Calculated properties

According to r2SCAN, InGaP2 (110) covered by Pd5In3 has an interface energy E_int of 0.57 J m⁻².
According to r2SCAN, 4H-SiC (000-1) covered by TiC has an interface energy E_int of 1.30 J m⁻².
According to r2SCAN, α-Ga2O3 (0001) covered by YGe has an interface energy E_int of -4.27 J m⁻².
At the r2SCAN level, Nb6C5 on diamond(110) shows an interface energy E_int of 5.08 J m⁻².
At the r2SCAN level, 6H-SiC (0001) covered by RuZn3 shows an interface energy E_int of 1.31 J m⁻².
According to r2SCAN, InAlAs2 (110) covered by NiSb has an interface energy E_int of 0.87 J m⁻².
At the r2SCAN level, NbO on ZnO(0001) shows an interface energy E_int of -3.98 J m⁻².
At the r2SCAN level, Ge (100) covered by WSi2 shows an interface energy E_int of 2.22 J m⁻².